Calculated properties

Task: estimate the r²SCAN result for rhombohedral KLiGa2H8 in R-3, rhombohedral.
Answer: hydrogen 1s occupation number per atom 1.2 and band center ε_1s − E_VBM of occupied H states -1.69 eV

Q: What does r²SCAN+rVV10 give for monoclinic CoTaSe2 in P21/c, monoclinic?
A: The cobalt 3d occupation number per atom is 7.8, the mean energy of the filled cobalt 3d states measured from the Fermi level is -2.29 eV, the tantalum 5d occupation number per atom is 4.0, the mean energy of the filled tantalum 5d states measured from the Fermi level is -3.41 eV, the selenium 4p occupation number per atom is 4.4 and the mean energy of the filled selenium 4p states measured from the Fermi level is -4.24 eV.

Q: What does r²SCAN give for Na3MnRh2S6 in C2/m?
A: The manganese 3d occupation number per atom is 5.2, the band center ε_3d − E_VBM of occupied Mn states is -3.43 eV, the rhodium 4d occupation number per atom is 7.8, the band center ε_4d − E_VBM of occupied Rh states is -2.75 eV, the sulfur 3p occupation number per atom is 4.8 and the band center ε_3p − E_VBM of occupied S states is -3.47 eV.

Q: What does r²SCAN give for Sr2MnPt4Sb3 in P-4m2?
A: The antimony 5p occupation number per atom is 3.7 and the mean energy of the filled antimony 5p states measured from the Fermi level is -3.97 eV.